Calculated properties

Within r²SCAN, Pd3Cu2Au3 (Pmmm) is found to have a mean imaginary dielectric constant ε₂ due to interband transitions at wavelengths of 800 to 2500 nm of 24. magnesium germanium phosphide (P-4m2) was studied in HSE06+SOC, where its ratio of a-axis electrical conductivity to relaxation time at 600 K without doping equals 0.00082 ×10¹⁸ per Ω m s, its ratio of a-axis electrical conductivity to relaxation time at 900 K without doping equals 0.042 ×10¹⁸ per Ω m s, its undoped electrical conductivity over relaxation time along the c axis at 600 K equals 0.00053 ×10¹⁸ per Ω m s and its undoped electrical conductivity over relaxation time along the c axis at 900 K equals 0.026 ×10¹⁸ per Ω m s. MgCu2SiTe4 (I-42m) was studied in r²SCAN+rVV10, where its bandgap pressure coefficient αP equals 34.9 meV/GPa, its computed V(dE_g/dV) equals -1.92 eV, its computed rate of change of the minimum vertical gap with the natural logarithm of volume equals -3.87 eV and its modulus of hydrostatic compression equals 55.0 GPa. UTeBr (Pmmn) was studied in HSE06, where its computed Eg (direct) equals 1.70 eV.